Calculated properties

Q: What does r²SCAN+rVV10 give for Na₂Pa₂Te₅ (space group #64)?
A: The mean Bader charge (Na) is 0.86 e, the mean Bader charge (Pa) is 1.79 e and the mean Bader charge (Te) is -1.06 e.

Task: estimate the r²SCAN result for Zr₆RhPt (space group #148).
Answer: wavelength (dip in reflectance) 660 nm and reflectance (dip in reflectance) 63 %

Q: What does r²SCAN give for Na₄CuO₃ (space group #9)?
A: The electron mass (at 4° from the normal to the bc plane) is 5.1 m_e, the electron mass (along b) is 5.7 m_e and the electron mass (at 4° from c) is 12 m_e.

Task: estimate the SevenNet-l3i5 (machine-learned potential) result for Sr2PtNiO6 (space group R-3) (-1.5% biaxial strain in the (11-20) plane).
Answer: volume 12.6 Å³ per atom